DFT results

tetragonal InPd₁₂Sc₃ (space group P4/mmm, #123)
functional: DFT-r2SCAN
imaginary dielectric function ε_2 (interband only) at 0.5 eV: 65
imaginary dielectric function ε_2 (interband only) at 0.75 eV: 22
imaginary dielectric function ε_2 (interband only) at 1 eV: 14
imaginary dielectric function ε_2 (interband only) at 1.25 eV: 13
imaginary dielectric function ε_2 (interband only) at 1.5 eV: 17
imaginary dielectric function ε_2 (interband only) at 2 eV: 26

rhombohedral Ga₄Ir₂Sc (space group R-3m, #166)
functional: DFT-r2SCAN
imaginary dielectric function ε_2 (interband only) at 3 eV: 12
imaginary dielectric function ε_2 (interband only) at 5 eV: 13

orthorhombic RhBa₂Sb (space group Amm2, #38)
functional: r²SCAN+rVV10
imaginary dielectric function ε_2 (interband only) at 0.5 eV: 6.2
imaginary dielectric function ε_2 (interband only) at 0.75 eV: 5.6
imaginary dielectric function ε_2 (interband only) at 1 eV: 5.8
imaginary dielectric function ε_2 (interband only) at 1.25 eV: 12
imaginary dielectric function ε_2 (interband only) at 1.5 eV: 19
imaginary dielectric function ε_2 (interband only) at 2 eV: 14

tetragonal Zn₉Rh₂Sr (space group I4₁/amd, #141)
functional: DFT-r2SCAN
imaginary dielectric function ε_2 (interband only) at 3 eV: 12
imaginary dielectric function ε_2 (interband only) at 5 eV: 5.0

La2Rh2Sn (space group Immm)
functional: DFT-r2SCAN
imaginary dielectric function ε_2 (interband only) at 0.5 eV: 56
imaginary dielectric function ε_2 (interband only) at 0.75 eV: 32
imaginary dielectric function ε_2 (interband only) at 1 eV: 24
imaginary dielectric function ε_2 (interband only) at 1.25 eV: 22
imaginary dielectric function ε_2 (interband only) at 1.5 eV: 18
imaginary dielectric function ε_2 (interband only) at 2 eV: 18

Ca2Pt2Al3Sn (space group Cm)
functional: DFT-r2SCAN
imaginary dielectric function ε_2 (interband only) at 0.5 eV: 62
imaginary dielectric function ε_2 (interband only) at 0.75 eV: 40
imaginary dielectric function ε_2 (interband only) at 1 eV: 24
imaginary dielectric function ε_2 (interband only) at 1.25 eV: 18
imaginary dielectric function ε_2 (interband only) at 1.5 eV: 16
imaginary dielectric function ε_2 (interband only) at 2 eV: 14

trigonal Lu₂CH₂ (space group P-3m1, #164)
functional: DFT-r2SCAN
imaginary dielectric function ε_2 (interband only) at 0.5 eV: 0.00
imaginary dielectric function ε_2 (interband only) at 0.75 eV: 0.06
imaginary dielectric function ε_2 (interband only) at 1 eV: 1.6
imaginary dielectric function ε_2 (interband only) at 1.25 eV: 6.9
imaginary dielectric function ε_2 (interband only) at 1.5 eV: 6.7
imaginary dielectric function ε_2 (interband only) at 2 eV: 9.0

orthorhombic Pd₃Ca₄Si (space group Pmm2, #25)
functional: DFT-r2SCAN
imaginary dielectric function ε_2 (interband only) at 0.5 eV: 44
imaginary dielectric function ε_2 (interband only) at 0.75 eV: 38
imaginary dielectric function ε_2 (interband only) at 1 eV: 25
imaginary dielectric function ε_2 (interband only) at 1.25 eV: 21
imaginary dielectric function ε_2 (interband only) at 1.5 eV: 18
imaginary dielectric function ε_2 (interband only) at 2 eV: 12